crystal & space group & theory & cell volume V [Å³] & number of atoms in the cell \\
\hline
Pb$_{2}$WO$_{5}$ & C2/c, no. 15 & HSE & 484.2 & 32 \\